## CaBi2Te4 (space group R-3m)
r2SCAN+rVV10 results
vibrational entropy S_vib at T = 50 K: 66.5 J/(mol K)
vibrational entropy S_vib at T = 100 K: 154.0 J/(mol K)
vibrational entropy S_vib at T = 200 K: 263.9 J/(mol K)
vibrational entropy S_vib at T = 298 K: 331.8 J/(mol K)
vibrational entropy S_vib at T = 600 K: 452.2 J/(mol K)
vibrational entropy S_vib at T = 1000 K: 541.1 J/(mol K)

## Gd2SiO5 (space group P21/c)
r²SCAN results
vibrational entropy S_vib at T = 50 K: 12.8 J/(mol K)
vibrational entropy S_vib at T = 100 K: 44.0 J/(mol K)
vibrational entropy S_vib at T = 200 K: 108.0 J/(mol K)
vibrational entropy S_vib at T = 298 K: 160.8 J/(mol K)
vibrational entropy S_vib at T = 600 K: 276.8 J/(mol K)
vibrational entropy S_vib at T = 1000 K: 372.0 J/(mol K)

## Pr2Te4O11 (space group C2/c)
r²SCAN results
vibrational entropy S_vib at T = 50 K: 41 J/(mol K)
vibrational entropy S_vib at T = 100 K: 126 J/(mol K)
vibrational entropy S_vib at T = 200 K: 286 J/(mol K)
vibrational entropy S_vib at T = 298 K: 410 J/(mol K)
vibrational entropy S_vib at T = 600 K: 668 J/(mol K)
vibrational entropy S_vib at T = 1000 K: 876 J/(mol K)

## CuGaTeSe (space group #9)
r2SCAN+rVV10 results
vibrational entropy S_vib at T = 50 K: 21.6 J/(mol K)
vibrational entropy S_vib at T = 100 K: 58.0 J/(mol K)
vibrational entropy S_vib at T = 200 K: 114.4 J/(mol K)
vibrational entropy S_vib at T = 298 K: 151.2 J/(mol K)
vibrational entropy S_vib at T = 600 K: 219.2 J/(mol K)
vibrational entropy S_vib at T = 1000 K: 270.0 J/(mol K)

## Rb₃UF₇ (space group #8)
r2SCAN+U results
vibrational entropy S_vib at T = 50 K: 62 J/(mol K)
vibrational entropy S_vib at T = 100 K: 152 J/(mol K)
vibrational entropy S_vib at T = 200 K: 290 J/(mol K)
vibrational entropy S_vib at T = 298 K: 387 J/(mol K)
vibrational entropy S_vib at T = 600 K: 570 J/(mol K)
vibrational entropy S_vib at T = 1000 K: 708 J/(mol K)

## CaAu₃Al₇ (space group #167)
r²SCAN results
vibrational entropy S_vib at T = 50 K: 31 J/(mol K)
vibrational entropy S_vib at T = 100 K: 103 J/(mol K)
vibrational entropy S_vib at T = 200 K: 238 J/(mol K)
vibrational entropy S_vib at T = 298 K: 333 J/(mol K)
vibrational entropy S_vib at T = 600 K: 517 J/(mol K)
vibrational entropy S_vib at T = 1000 K: 654 J/(mol K)

## FrBaSbS₄ (space group #11)
r2SCAN+rVV10 results
vibrational entropy S_vib at T = 50 K: 62.3 J/(mol K)
vibrational entropy S_vib at T = 100 K: 129.5 J/(mol K)
vibrational entropy S_vib at T = 200 K: 224.0 J/(mol K)
vibrational entropy S_vib at T = 298 K: 287.0 J/(mol K)
vibrational entropy S_vib at T = 600 K: 404.6 J/(mol K)
vibrational entropy S_vib at T = 1000 K: 492.8 J/(mol K)

## KH3F4 (space group R-3c)
r²SCAN results
vibrational entropy S_vib at T = 50 K: 25.6 J/(mol K)
vibrational entropy S_vib at T = 100 K: 71.2 J/(mol K)
vibrational entropy S_vib at T = 200 K: 138.4 J/(mol K)
vibrational entropy S_vib at T = 298 K: 185.6 J/(mol K)
vibrational entropy S_vib at T = 600 K: 284.8 J/(mol K)
vibrational entropy S_vib at T = 1000 K: 368.8 J/(mol K)

## MnP2O6 (space group C2/c)
r2SCAN+U results
vibrational entropy S_vib at T = 50 K: 12.6 J/(mol K)
vibrational entropy S_vib at T = 100 K: 40.5 J/(mol K)
vibrational entropy S_vib at T = 200 K: 100.8 J/(mol K)
vibrational entropy S_vib at T = 298 K: 151.2 J/(mol K)
vibrational entropy S_vib at T = 600 K: 270.0 J/(mol K)
vibrational entropy S_vib at T = 1000 K: 372.6 J/(mol K)

## BaMg(SO₄)₂ (space group #148)
r²SCAN results
vibrational entropy S_vib at T = 50 K: 18 J/(mol K)
vibrational entropy S_vib at T = 100 K: 62 J/(mol K)
vibrational entropy S_vib at T = 200 K: 149 J/(mol K)
vibrational entropy S_vib at T = 298 K: 218 J/(mol K)
vibrational entropy S_vib at T = 600 K: 378 J/(mol K)
vibrational entropy S_vib at T = 1000 K: 516 J/(mol K)

## Sc₃VO₆ (space group #148)
r2SCAN+U results
vibrational entropy S_vib at T = 50 K: 4 J/(mol K)
vibrational entropy S_vib at T = 100 K: 26 J/(mol K)
vibrational entropy S_vib at T = 200 K: 96 J/(mol K)
vibrational entropy S_vib at T = 298 K: 163 J/(mol K)
vibrational entropy S_vib at T = 600 K: 313 J/(mol K)
vibrational entropy S_vib at T = 1000 K: 434 J/(mol K)

## Y2CBr2 (space group R-3m)
r2SCAN+rVV10 results
vibrational entropy S_vib at T = 50 K: 15.5 J/(mol K)
vibrational entropy S_vib at T = 100 K: 53.0 J/(mol K)
vibrational entropy S_vib at T = 200 K: 115.5 J/(mol K)
vibrational entropy S_vib at T = 298 K: 159.0 J/(mol K)
vibrational entropy S_vib at T = 600 K: 242.0 J/(mol K)
vibrational entropy S_vib at T = 1000 K: 304.5 J/(mol K)

## Cu4NiSi2S7 (space group P1)
r²SCAN results
vibrational entropy S_vib at T = 50 K: 38 J/(mol K)
vibrational entropy S_vib at T = 100 K: 119 J/(mol K)
vibrational entropy S_vib at T = 200 K: 270 J/(mol K)
vibrational entropy S_vib at T = 298 K: 385 J/(mol K)
vibrational entropy S_vib at T = 600 K: 610 J/(mol K)
vibrational entropy S_vib at T = 1000 K: 785 J/(mol K)

## LiVCl4 (space group P-1)
r2SCAN+U+rVV10 results
vibrational entropy S_vib at T = 50 K: 14.4 J/(mol K)
vibrational entropy S_vib at T = 100 K: 51.0 J/(mol K)
vibrational entropy S_vib at T = 200 K: 121.2 J/(mol K)
vibrational entropy S_vib at T = 298 K: 172.8 J/(mol K)
vibrational entropy S_vib at T = 600 K: 272.4 J/(mol K)
vibrational entropy S_vib at T = 1000 K: 347.4 J/(mol K)

## Ca₂SnI₆ (space group #162)
r2SCAN+rVV10 results
vibrational entropy S_vib at T = 50 K: 103.5 J/(mol K)
vibrational entropy S_vib at T = 100 K: 217.8 J/(mol K)
vibrational entropy S_vib at T = 200 K: 359.1 J/(mol K)
vibrational entropy S_vib at T = 298 K: 446.4 J/(mol K)
vibrational entropy S_vib at T = 600 K: 601.2 J/(mol K)
vibrational entropy S_vib at T = 1000 K: 715.5 J/(mol K)

## LaNiIn₄ (space group #63)
r²SCAN results
vibrational entropy S_vib at T = 50 K: 40.8 J/(mol K)
vibrational entropy S_vib at T = 100 K: 109.2 J/(mol K)
vibrational entropy S_vib at T = 200 K: 200.4 J/(mol K)
vibrational entropy S_vib at T = 298 K: 258.0 J/(mol K)
vibrational entropy S_vib at T = 600 K: 361.2 J/(mol K)
vibrational entropy S_vib at T = 1000 K: 437.4 J/(mol K)

## Ba2ScGaO5 (space group Imma)
r²SCAN results
vibrational entropy S_vib at T = 50 K: 18.0 J/(mol K)
vibrational entropy S_vib at T = 100 K: 63.0 J/(mol K)
vibrational entropy S_vib at T = 200 K: 152.1 J/(mol K)
vibrational entropy S_vib at T = 298 K: 220.5 J/(mol K)
vibrational entropy S_vib at T = 600 K: 361.8 J/(mol K)
vibrational entropy S_vib at T = 1000 K: 472.5 J/(mol K)

## Zn₂MoO₄(TeO₃) (space group #4)
r²SCAN results
vibrational entropy S_vib at T = 50 K: 28 J/(mol K)
vibrational entropy S_vib at T = 100 K: 81 J/(mol K)
vibrational entropy S_vib at T = 200 K: 180 J/(mol K)
vibrational entropy S_vib at T = 298 K: 257 J/(mol K)
vibrational entropy S_vib at T = 600 K: 421 J/(mol K)
vibrational entropy S_vib at T = 1000 K: 554 J/(mol K)

## B11 TiCu
r²SCAN results
vibrational entropy S_vib at T = 50 K: 3.8 J/(mol K)
vibrational entropy S_vib at T = 100 K: 16.6 J/(mol K)
vibrational entropy S_vib at T = 200 K: 41.4 J/(mol K)
vibrational entropy S_vib at T = 298 K: 59.0 J/(mol K)
vibrational entropy S_vib at T = 600 K: 92.4 J/(mol K)
vibrational entropy S_vib at T = 1000 K: 117.6 J/(mol K)

## SrPdGa3 (space group Cmcm)
r²SCAN results
vibrational entropy S_vib at T = 50 K: 22.5 J/(mol K)
vibrational entropy S_vib at T = 100 K: 71.5 J/(mol K)
vibrational entropy S_vib at T = 200 K: 145.0 J/(mol K)
vibrational entropy S_vib at T = 298 K: 192.0 J/(mol K)
vibrational entropy S_vib at T = 600 K: 277.5 J/(mol K)
vibrational entropy S_vib at T = 1000 K: 340.5 J/(mol K)

## Na₂Cu₂TeO₆ (space group #12)
r²SCAN results
vibrational entropy S_vib at T = 50 K: 13 J/(mol K)
vibrational entropy S_vib at T = 100 K: 53 J/(mol K)
vibrational entropy S_vib at T = 200 K: 143 J/(mol K)
vibrational entropy S_vib at T = 298 K: 221 J/(mol K)
vibrational entropy S_vib at T = 600 K: 388 J/(mol K)
vibrational entropy S_vib at T = 1000 K: 522 J/(mol K)

## Sb₄Se₃S₃ (space group #11)
r2SCAN+rVV10 results
vibrational entropy S_vib at T = 50 K: 65 J/(mol K)
vibrational entropy S_vib at T = 100 K: 160 J/(mol K)
vibrational entropy S_vib at T = 200 K: 301 J/(mol K)
vibrational entropy S_vib at T = 298 K: 394 J/(mol K)
vibrational entropy S_vib at T = 600 K: 563 J/(mol K)
vibrational entropy S_vib at T = 1000 K: 690 J/(mol K)

## HfZr2Pd4Sb4 (space group I-42m)
r²SCAN results
vibrational entropy S_vib at T = 50 K: 42 J/(mol K)
vibrational entropy S_vib at T = 100 K: 141 J/(mol K)
vibrational entropy S_vib at T = 200 K: 297 J/(mol K)
vibrational entropy S_vib at T = 298 K: 399 J/(mol K)
vibrational entropy S_vib at T = 600 K: 586 J/(mol K)
vibrational entropy S_vib at T = 1000 K: 726 J/(mol K)

## ZnSnO₂ (space group #12)
r²SCAN results
vibrational entropy S_vib at T = 50 K: 14.0 J/(mol K)
vibrational entropy S_vib at T = 100 K: 36.8 J/(mol K)
vibrational entropy S_vib at T = 200 K: 76.4 J/(mol K)
vibrational entropy S_vib at T = 298 K: 107.6 J/(mol K)
vibrational entropy S_vib at T = 600 K: 170.8 J/(mol K)
vibrational entropy S_vib at T = 1000 K: 220.0 J/(mol K)

## Fr₂VCl₆ (space group #139)
r2SCAN+U+rVV10 results
vibrational entropy S_vib at T = 50 K: 71.1 J/(mol K)
vibrational entropy S_vib at T = 100 K: 156.6 J/(mol K)
vibrational entropy S_vib at T = 200 K: 280.8 J/(mol K)
vibrational entropy S_vib at T = 298 K: 362.7 J/(mol K)
vibrational entropy S_vib at T = 600 K: 514.8 J/(mol K)
vibrational entropy S_vib at T = 1000 K: 628.2 J/(mol K)

## AgHf₂TeO₈ (space group #65)
r²SCAN results
vibrational entropy S_vib at T = 50 K: 18 J/(mol K)
vibrational entropy S_vib at T = 100 K: 64 J/(mol K)
vibrational entropy S_vib at T = 200 K: 160 J/(mol K)
vibrational entropy S_vib at T = 298 K: 242 J/(mol K)
vibrational entropy S_vib at T = 600 K: 421 J/(mol K)
vibrational entropy S_vib at T = 1000 K: 568 J/(mol K)

## double perovskite strontium copper tellurate (Sr2CuTeO6)
r²SCAN results
vibrational entropy S_vib at T = 50 K: 16 J/(mol K)
vibrational entropy S_vib at T = 100 K: 62 J/(mol K)
vibrational entropy S_vib at T = 200 K: 153 J/(mol K)
vibrational entropy S_vib at T = 298 K: 226 J/(mol K)
vibrational entropy S_vib at T = 600 K: 380 J/(mol K)
vibrational entropy S_vib at T = 1000 K: 502 J/(mol K)

## BPSe₄ (space group #23)
r2SCAN+rVV10 results
vibrational entropy S_vib at T = 50 K: 33.6 J/(mol K)
vibrational entropy S_vib at T = 100 K: 77.4 J/(mol K)
vibrational entropy S_vib at T = 200 K: 142.8 J/(mol K)
vibrational entropy S_vib at T = 298 K: 190.2 J/(mol K)
vibrational entropy S_vib at T = 600 K: 285.6 J/(mol K)
vibrational entropy S_vib at T = 1000 K: 359.4 J/(mol K)

## NaNdSe₂ (space group #166)
r2SCAN+rVV10 results
vibrational entropy S_vib at T = 50 K: 19.2 J/(mol K)
vibrational entropy S_vib at T = 100 K: 59.6 J/(mol K)
vibrational entropy S_vib at T = 200 K: 118.8 J/(mol K)
vibrational entropy S_vib at T = 298 K: 156.4 J/(mol K)
vibrational entropy S_vib at T = 600 K: 225.2 J/(mol K)
vibrational entropy S_vib at T = 1000 K: 275.6 J/(mol K)

## YHSe (space group #187)
r²SCAN results
vibrational entropy S_vib at T = 50 K: 4.5 J/(mol K)
vibrational entropy S_vib at T = 100 K: 20.4 J/(mol K)
vibrational entropy S_vib at T = 200 K: 48.3 J/(mol K)
vibrational entropy S_vib at T = 298 K: 67.8 J/(mol K)
vibrational entropy S_vib at T = 600 K: 108.9 J/(mol K)
vibrational entropy S_vib at T = 1000 K: 143.7 J/(mol K)

## Ba₂CaCu₂ZnO₆ (space group #123)
r²SCAN results
vibrational entropy S_vib at T = 50 K: 28 J/(mol K)
vibrational entropy S_vib at T = 100 K: 95 J/(mol K)
vibrational entropy S_vib at T = 200 K: 221 J/(mol K)
vibrational entropy S_vib at T = 298 K: 316 J/(mol K)
vibrational entropy S_vib at T = 600 K: 506 J/(mol K)
vibrational entropy S_vib at T = 1000 K: 655 J/(mol K)

## La₃MnAlSe₇ (space group #173)
r2SCAN+rVV10 results
vibrational entropy S_vib at T = 50 K: 61 J/(mol K)
vibrational entropy S_vib at T = 100 K: 178 J/(mol K)
vibrational entropy S_vib at T = 200 K: 348 J/(mol K)
vibrational entropy S_vib at T = 298 K: 458 J/(mol K)
vibrational entropy S_vib at T = 600 K: 662 J/(mol K)
vibrational entropy S_vib at T = 1000 K: 815 J/(mol K)